Calculated properties

| crystal | symmetry | method | remark | result |
|---|---|---|---|---|
| Ca2CuBiO4 | P4/mmm | MACE-MPA-0 (machine-learned potential) | - | unit cell volume (8 atoms) 117.7 Å³ |
| Rh2TiGa | Fm-3m | DFT-r2SCAN | - | cell volume (16 atoms) 224.8 Å³ |
| Ni2TiO4 | Cmmm | r2SCAN+U | - | unit cell volume (14 atoms) 147.3 Å³ |
| ZnInAsTe | R3m | DFT (LDA) | - | unit cell volume (hexagonal axes, 12 atoms) 334.2 Å³ |
| CaCu2O3 | Pmmn | DFT-HSE06 | - | cell volume V 148.2 Å³; number of atoms in the cell 12 |
| Tl4GeSnF12 | P-3m1 | MACE-MPA-0 (machine-learned potential) | - | cell volume V 319.9 Å³; number of formula units Z 1; volume per atom 17.77 Å³ |
| PbZnSSe | P63mc | DFT (LDA) | - | cell volume V 192.5 Å³; number of formula units Z 2 |
| Li4CuZnSi2 | I-42d | DFT-r2SCAN | - | unit cell volume (32 atoms) 409.9 Å³ |
| cubic antiperovskite Na3OCl | - | DFT (LDA) | - | unit-cell volume 84.38 Å³; number of formula units Z 1 |
| LaPd6Sb | P4/mmm | OFR2 | - | unit cell volume (8 atoms) 136.2 Å³ |
| Ca2MnGa3 | Cmcm | DFT-r2SCAN | - | unit cell volume 483.4 Å³; number of formula units Z 4 |
| Rb2Rh(CO3)2 | C2/m | DFT-r2SCAN | - | unit cell volume 345.4 Å³; number of atoms in the cell 22 |
| Sr2RuAuZn6 | C2/m | WC | - | volume of the unit cell (20 atoms) 427.8 Å³; volume per atom 21.39 Å³ |
| Li7Sr8Mg3Ga8Al14N31 | P1 | DFT-r2SCAN | - | volume of the unit cell 854.8 Å³; number of formula units Z 1 |
| TaAg6Al5 | Cmmm | MACE-MPA-0 (machine-learned potential) | - | unit-cell volume (Z = 2) 410.3 Å³; volume per atom 17.10 Å³ |
| α-cristobalite silica | - | rigid-ion Morse (force field) | - | volume of the unit cell (Z = 4) 159.4 Å³ |
| TaMnFeSi | F-43m | DFT-r2SCAN | - | unit cell volume (Z = 4) 194.6 Å³ |
| CsScH4 | P4/mmm | r2SCAN+rVV10 | - | cell volume 103.5 Å³; number of atoms in the cell 6; volume per atom 17.25 Å³ |
| Ca2C6S | R-3m | r2SCAN+rVV10 | - | volume of the conventional unit cell (hexagonal axes) 742.5 Å³; number of atoms in the cell 54 |
| Li2PdCuH6 | Fm-3m | DFT-r2SCAN | - | volume of the unit cell (40 atoms) 318.8 Å³ |
| Hf2IrRhCo2Ga2 | P-4m2 | DFT-r2SCAN | - | unit cell volume 117.4 Å³; number of formula units Z 1; volume per atom 14.67 Å³ |
| hexagonal molybdenum phosphide | - | DFT-r2SCAN | - | cell volume V 28.94 Å³; number of formula units Z 1 |
| CdHg3Se2STe | Cm | PET-MAD-S 1.6 (machine-learned potential) | - | unit cell volume 480.3 Å³; number of formula units Z 2 |
| Pt4Sn6Sb3Te3 | R3 | DFT-r2SCAN | - | cell volume (hexagonal axes) 1281 Å³; number of formula units Z 3; volume per atom 26.68 Å³ |
| Y2Ir6B | Fm-3m | DFT-r2SCAN | - | volume of the unit cell (36 atoms) 552.0 Å³ |
| SrCa3Po4 | Pm-3m | PET-MAD-S 1.6 (machine-learned potential) | - | unit cell volume 286.9 Å³; number of formula units Z 1 |
| In2SbAs | P-4m2 | PET-OMAD-S (machine-learned potential) | - | volume of the unit cell 125.4 Å³; number of formula units Z 1 |
| Ag3CuAl6 | P3m1 | EAM (force field) | - | unit cell volume (10 atoms) 182.7 Å³; volume per atom 18.27 Å³ |
| MnPt2Cu6 | C2/m | PET-OMat-S (machine-learned potential) | not the ground state | unit cell volume 233.0 Å³; number of atoms in the cell 18 |
| NiRh4Ir4 | I4/mmm | DFT-r2SCAN | - | unit cell volume (18 atoms) 245.0 Å³ |
| ordered Ta0.5Nb2.5Se12I | Cccm | PET-OMat-S (machine-learned potential) | - | unit cell volume 3770 Å³; number of atoms in the cell 128; volume per atom 29.45 Å³ |
| YRhPtPd | Pmmm | HSEsol+SOC | - | unit cell volume (4 atoms) 64.89 Å³ |